Sr3AlAs3 in Cmce, at 300 K; r2SCAN+rVV10; cubic anharmonic force as a percentage of the harmonic force at classical thermal displacements 19; percentage contribution of four-phonon processes to the scattering of heat-carrying phonons 6; percentage of lattice thermal conductivity from wave-like tunnelling 12
MnSnGeO6 in P42nm, at 300 K; r2SCAN+U; cubic anharmonic force as a percentage of the harmonic force at classical thermal displacements 13; percentage contribution of four-phonon processes to the scattering of heat-carrying phonons 3; percentage of lattice thermal conductivity from wave-like tunnelling 2
Zr3O in R32, at 600 K; r²SCAN; cubic anharmonic force as a percentage of the harmonic force at classical thermal displacements 20; percentage contribution of four-phonon processes to the scattering of heat-carrying phonons 6; percentage of lattice thermal conductivity from wave-like tunnelling 5
BiMgSbSr2 in Cmc21, no. 36, calculated at 600 K; r2SCAN+rVV10; cubic anharmonic force as a percentage of the harmonic force at classical thermal displacements 27; percentage contribution of four-phonon processes to the scattering of heat-carrying phonons 11; percentage of lattice thermal conductivity from wave-like tunnelling 11
SrNi3(CO3)4 in R32, at 600 K; r2SCAN+U; cubic anharmonic force as a percentage of the harmonic force at classical thermal displacements 18; percentage contribution of four-phonon processes to the scattering of heat-carrying phonons 47; percentage of lattice thermal conductivity from wave-like tunnelling 45
CaFS2Sn in P4/nmm, no. 129, calculated at 300 K; r2SCAN+rVV10; cubic anharmonic force as a percentage of the harmonic force at classical thermal displacements 21; percentage contribution of four-phonon processes to the scattering of heat-carrying phonons 11; percentage of lattice thermal conductivity from wave-like tunnelling 5
GeO8Y4 in Pnma, no. 62, calculated at 600 K; r²SCAN; cubic anharmonic force as a percentage of the harmonic force at classical thermal displacements 20; percentage contribution of four-phonon processes to the scattering of heat-carrying phonons 26; percentage of lattice thermal conductivity from wave-like tunnelling 39
AlCuHfS4 in Imma, no. 74, calculated at 300 K; r²SCAN; cubic anharmonic force as a percentage of the harmonic force at classical thermal displacements 19; percentage contribution of four-phonon processes to the scattering of heat-carrying phonons 9; percentage of lattice thermal conductivity from wave-like tunnelling 7
Ca3Ge3Mn2O12 in I41/a, no. 88, calculated at 600 K; r2SCAN+U; cubic anharmonic force as a percentage of the harmonic force at classical thermal displacements 23; percentage contribution of four-phonon processes to the scattering of heat-carrying phonons 8; percentage of lattice thermal conductivity from wave-like tunnelling 53
CFN2Y in Cmcm, no. 63, calculated at 300 K; r²SCAN; cubic anharmonic force as a percentage of the harmonic force at classical thermal displacements 15; percentage contribution of four-phonon processes to the scattering of heat-carrying phonons 7; percentage of lattice thermal conductivity from wave-like tunnelling 5
Cr2MnO6Sn in R3, no. 146, calculated at 600 K; r2SCAN+U; cubic anharmonic force as a percentage of the harmonic force at classical thermal displacements 20; percentage contribution of four-phonon processes to the scattering of heat-carrying phonons 7; percentage of lattice thermal conductivity from wave-like tunnelling 6
InMg2MoO6 in P1, no. 1, calculated at 300 K; r2SCAN+U; cubic anharmonic force as a percentage of the harmonic force at classical thermal displacements 16; percentage contribution of four-phonon processes to the scattering of heat-carrying phonons 4; percentage of lattice thermal conductivity from wave-like tunnelling 5